Computed values

Y12InGa6 [Im-3]
functional: r²SCAN
energy above hull (E_hull): 107 meV atom⁻¹
E_coh: 4.13 eV per atom
electronic DOS g(EF): 0.67 per eV per atom
bare Sommerfeld coefficient: 29.8 mJ/(mol K²)
mass density: 5.14 g/cm³